First-principles data

Compound, Space group, Theory, Volume-specific absorption cross-section σ_abs/V of a small sphere in H₂O (400–700 nm) [μm²/μm³], Volume-specific absorption cross-section σ_abs/V of a small sphere in H₂O (700–1350 nm) [μm²/μm³]
La4ZnIn3, P4/mmm, r²SCAN, 18, 4.4
La8RuAg2, C2/m, r²SCAN, 19, 4.4
BaCu2Ag, R-3m, r²SCAN, 26, 6.6
Ca4Au3Ge, Pmm2, r²SCAN, 29, 7.5
Ca3Mg4Pt4, Immm, r²SCAN, 23, 5.3
Ca4Pd2Ga3, C2/m, r²SCAN, 33, 5.2
Y4Rh3Zn, P4/mmm, r²SCAN, 23, 7.0
Ta4NiSi, I422, r²SCAN, 12, 4.5
La4NiIn, C2/c, r²SCAN, 18, 4.4
Y8C3NSe4, R-3m, r²SCAN, 11, 2.9
cubic perovskite BaGeO3, -, r²SCAN, 4.1, 3.0
Ti3NbB4, Amm2, r²SCAN, 12, 5.2
Mg3AuZn2, Cmmm, r²SCAN, 9.0, 1.3
Ti5Ga2As, Amm2, r²SCAN, 16, 4.2
Ta2Co2Au, P4/mbm, r²SCAN, 8.9, 4.6
Pd8Al2B, C2/m, r²SCAN, 20, 5.5